Simulation summary

At the r²SCAN+rVV10 level, C8H10N4NiO6S2 (P-1) shows an onset of opposite-spin states below the top of the valence band of 0.06 eV and a spin splitting between the conduction band edges of 0.79 eV.
At the r2SCAN level, VSnSb (Fddd, orthorhombic) shows a distance between nearest vanadium atoms of 2.77 Å, a NN V–Sb separation of 2.78 Å and a NN V–Sn separation of 2.88 Å.
At the r²SCAN+U level, Sr4FeIrO8 (Cmmm, orthorhombic) shows a number of 3d electrons per iron atom in filled states of 5.7, an EF-referenced center of mass of the occupied Fe 3d partial DOS of -6.26 eV, a number of 5d electrons per iridium atom in filled states of 6.3, an EF-referenced center of mass of the occupied Ir 5d partial DOS of -4.80 eV, a number of 2p electrons per oxygen atom in filled states of 5.2 and an EF-referenced center of mass of the occupied O 2p partial DOS of -3.32 eV.
At the r²SCAN+U level, SrAm2Ti2O7 (I4/mmm) shows an average Bader volume per Sr atom of 15.7 Å^3, an average Bader volume per Am atom of 19.2 Å^3, an average Bader volume per Ti atom of 6.8 Å^3 and an average Bader volume per O atom of 12.3 Å^3.
According to r²SCAN+rVV10, Fr2Pa2S5 (Cmce, orthorhombic) has a NN Pa–S separation of 2.73 Å and a NN Fr–S separation of 3.49 Å.
At the r²SCAN+rVV10 level, C7H16B9N (Cc, monoclinic) shows a ΔEf of -0.07 eV atom⁻¹.
According to r2SCAN, ScZr3Zn8 (P3m1) (remark: metallic, and in good metals electrons carry most of the heat) has a bulk modulus divided by modulus of rigidity of 1.60, a longitudinal sound velocity of 5.27 km s⁻¹, a transverse sound velocity of 3.07 km s⁻¹, an average acoustic velocity of 3.41 km s⁻¹, a Debye characteristic temperature of 398 K and an amorphous limit of the lattice thermal conductivity of 0.98 W/(m·K).
At the r²SCAN with HSE06 band edges level, an O vacancy defect (v_O) in Mg2Ge3O8 (C2/m, monoclinic) (site 8j at 0.11 0.23 0.87) (remark: further charges may be stable) shows a number of unpaired electrons per defect of charge +2 of 0.00, a number of unpaired electrons per defect of charge 0 of 0.00 and a number of unpaired electrons per defect of charge -1 of 1.
According to r²SCAN+rVV10, Ca4YSe5 (I4/m, tetragonal) has a plasma frequency of 2.90 eV, an rms electron group velocity at EF of 5.76 ×10⁵ m/s, a figure of merit ρ0λ of 34.9 ×10⁻¹⁶ Ω m², a lowest plasma frequency ωp of 2.72 eV, a maximum plasma frequency of 3.23 eV and a ρ0λ along the best axis of 28.6 ×10⁻¹⁶ Ω m².
At the HSE06 level, MnAu4 (C2/m, monoclinic) (remark: not the ground state) shows an atomic volume of 17.3 Å³/atom.
According to r2SCAN, NbNi3Au2 (Cmmm) has a N_4d(EF) of Nb in states/(eV·Nb atom) of 0.82, a N_3d(EF) of Ni in states/(eV·Ni atom) of 0.56 and a N_5d(EF) of Au in states/(eV·Au atom) of 0.059.
According to DD-r²SCANH, RbBaSrO6Cl (R3m) has a calculated lowest direct band-gap energy E_dir of 4.479 eV.
According to r2SCAN, Ge5Si11 (P1, triclinic) has a compression modulus of 89 GPa.
According to r2SCAN, MnCo5Al4 (R-3m) has a compression modulus of 188 GPa.
At the r²SCAN+U level, a randomly mixed alloy of CoSn0.75Pt0.25F6 (R-3, rhombohedral) shows a mixing energy of 0.7 meV/atom, a regular-solution coefficient of the mixing energy of 0.030 eV per shared site, a net spin magnetization of 0.00 μ_B/atom, a crystal density of 4.92 g/cm3 and a relative volume deviation from Vegard's law of -0.3 %.
At the r²SCAN+rVV10 shifted to the HSE06 gap level, SrPb2SnBr8 (P2/m) shows an optical absorption edge at 1 μm⁻¹ (direct transitions only) of 3.33 eV, a calculated onset–gap separation (E_onset − E_gap) of 0.33 eV, an optical absorption edge at 10 μm⁻¹ (direct transitions only) of 3.51 eV, an α_dir(589 nm) of 0.00 per μm and a maximum theoretical PV efficiency for a 0.5-micrometer-thick absorber (direct absorption only) of 1.8 %.